Calculated properties

Formula	Symmetry	System	Functional	Result	expt.
calcite-type zinc carbonate	-	-	DFT (r2SCAN)	calculated density 4.46 g/cm^3; E_compound − E_competing phases -101 meV per atom; cohesive energy E_c 5.10 eV atom⁻¹	density 4.4 g/cm³ (smithsonite)
Zr2PdH2	I4/mmm	-	DFT (PBE)	calculated density 7.42 g/cm^3; cohesive energy E_c 4.69 eV atom⁻¹; total density of states (TDOS) at E_F 0.63 per eV per atom	-
K3VS4	I-43m	-	r2SCAN+rVV10	calculated density 2.27 g/cm^3; E_compound − E_competing phases 54 meV per atom; cohesive energy E_c 3.84 eV atom⁻¹	-
RbAuS	P-6m2	-	r2SCAN+rVV10	calculated density 6.66 g/cm^3; cohesive energy E_c 3.28 eV atom⁻¹; total density of states (TDOS) at E_F 0.037 per eV per atom	-
alpha-sodium ferrite	-	-	r2SCAN+U	calculated density 4.33 g/cm^3	NaFeO2 (phase not stated): density 4.05 g/cm³
Ca2MgAu3	R-3m	-	DFT (r2SCAN)	calculated density 8.90 g/cm^3; E_compound − E_competing phases 113 meV per atom; cohesive energy E_c 3.35 eV atom⁻¹; total density of states (TDOS) at E_F 0.50 per eV per atom	-
CaBi3O4Br3	I4mm	-	r2SCAN+rVV10	calculated density 7.35 g/cm^3; cohesive energy E_c 4.00 eV atom⁻¹	-
zinc fluoride (ZnF2)	Pa-3	-	DFT (r2SCAN)	calculated density 5.44 g/cm^3; E_compound − E_competing phases 33 meV per atom; cohesive energy E_c 3.63 eV atom⁻¹	ZnF2 (P42/mnm): cohesive energy 244.8 kcal/mol; ZnF2 (tetragonal, P42/mnm): density 4.84 g/cm³
Cr2VF6	P2_1/c	-	r2SCAN+U	calculated density 3.91 g/cm^3; E_compound − E_competing phases 31 meV per atom	-
CaPdSn	Pnma	-	DFT (r2SCAN)	calculated density 6.48 g/cm^3; E_compound − E_competing phases -42 meV per atom; cohesive energy E_c 3.99 eV atom⁻¹; total density of states (TDOS) at E_F 0.37 per eV per atom	-
Ba2Pt	P-3m1	-	DFT (r2SCAN)	calculated density 5.64 g/cm^3; cohesive energy E_c 3.97 eV atom⁻¹; total density of states (TDOS) at E_F 0.46 per eV per atom	-
Pt2ZrIn	P6_3/mmc	-	DFT (r2SCAN)	calculated density 13.21 g/cm^3; E_compound − E_competing phases 10 meV per atom; cohesive energy E_c 5.82 eV atom⁻¹; total density of states (TDOS) at E_F 0.52 per eV per atom	-
LiReIr4Zn2	P-6m2	-	DFT (PBE)	calculated density 15.92 g/cm^3; E_compound − E_competing phases 58 meV per atom; cohesive energy E_c 5.31 eV atom⁻¹; total density of states (TDOS) at E_F 0.76 per eV per atom	-
α-bismuth triborate	-	-	r2SCAN+D3	calculated density 5.10 g/cm^3; E_compound − E_competing phases 28 meV per atom	density 4.9 g/cm³
iridium monoboride (IrB)	Cmcm	no spin	DFT (r2SCAN)	calculated density 14.67 g/cm^3; cohesive energy E_c 6.92 eV atom⁻¹; total density of states (TDOS) at E_F 0.11 per eV per atom	-
Si2O3(OH)2·3H2O	P1	-	r2SCAN+rVV10	calculated density 1.63 g/cm^3; cohesive energy E_c 4.54 eV atom⁻¹	-
LiMgBeH5	P-1	-	DFT (r2SCAN)	calculated density 1.01 g/cm^3; E_compound − E_competing phases 9 meV per atom; cohesive energy E_c 2.61 eV atom⁻¹	-
Ti4In2ON	P-3m1	-	DFT (r2SCAN)	calculated density 6.52 g/cm^3; E_compound − E_competing phases 56 meV per atom; total density of states (TDOS) at E_F 0.60 per eV per atom	-
TaRe2Te3	Pm	-	r2SCAN+rVV10	calculated density 9.46 g/cm^3; cohesive energy E_c 5.51 eV atom⁻¹	-
NaYB2C6	P-6m2	-	DFT (r2SCAN)	calculated density 3.24 g/cm^3; cohesive energy E_c 6.40 eV atom⁻¹; total density of states (TDOS) at E_F 0.17 per eV per atom	-
SrCd2As2	P-3m1	-	r2SCAN+rVV10	calculated density 6.04 g/cm^3; cohesive energy E_c 2.93 eV atom⁻¹	-
CoThI5Br	P21	-	r2SCAN+U	calculated density 4.39 g/cm^3; E_compound − E_competing phases 18 meV per atom	-
Na2RaCdSb2	Pmc21	-	DFT (PBEsol)	calculated density 5.51 g/cm^3; total density of states (TDOS) at E_F 0.00 per eV per atom	-
indium arsenide (InAs)	R3m	-	DFT (PBE)	calculated density 6.45 g/cm^3; E_compound − E_competing phases 204 meV per atom; cohesive energy E_c 2.68 eV atom⁻¹; total density of states (TDOS) at E_F 0.59 per eV per atom	InAs (cubic, F-43m): density 5.667 g/cm³ (300 K); InAs (zincblende, F-43m): cohesive energy 600 kJ/mol, or 3.11 eV per atom (heat of atomization at 298 K, from thermochemical data)
LiCoIn2	Fm-3m	-	DFT (r2SCAN)	calculated density 7.76 g/cm^3; cohesive energy E_c 2.83 eV atom⁻¹	-
MgHg2Te3	I-4m2	-	DFT (PBEsol)	calculated density 6.542 g/cm^3; mean distance to the closest neighbouring atom 2.803 Å; a-axis length 4.616 Å; c 19.26 Å; average distance from the Hg site to its 4 nearest neighbors 2.823 Å	-
POCl3	Cmc2_1	-	rev-vdW-DF2	calculated density 1.91 g/cm^3; E_compound − E_competing phases 22 meV per atom	-
U2Rh3Si	R-3m	-	DFT (PBE)	calculated density 13.32 g/cm^3; E_compound − E_competing phases -82 meV per atom; cohesive energy E_c 6.45 eV atom⁻¹; total density of states (TDOS) at E_F 1.29 per eV per atom	-
Cs4FeSe2I2	Immm	-	r2SCAN+rVV10	calculated density 4.39 g/cm^3; E_compound − E_competing phases 45 meV per atom; cohesive energy E_c 3.18 eV atom⁻¹	-
KTaF6	P42/mcm	-	r2SCAN+rVV10	calculated density 4.28 g/cm^3; E_compound − E_competing phases -31 meV per atom; cohesive energy E_c 5.35 eV atom⁻¹	-
LiYPb	P63mc	-	DFT (r2SCAN)	calculated density 7.02 g/cm^3; cohesive energy E_c 3.51 eV atom⁻¹; total density of states (TDOS) at E_F 0.17 per eV per atom	-
FeAg7O2	R-3m	-	DFT (r2SCAN)	calculated density 9.12 g/cm^3; E_compound − E_competing phases 15 meV per atom; cohesive energy E_c 3.48 eV atom⁻¹; total density of states (TDOS) at E_F 0.23 per eV per atom	-